{"formula": "Cs2NpF8", "sg": "I4/mmm", "xc": "r²SCAN+U", "saturation magnetization [T]": 0.042}